First-principles data

compound	space group	method	formation energy [eV/atom]
MnCoSn	P63/mmc	GGA-PBE	0.06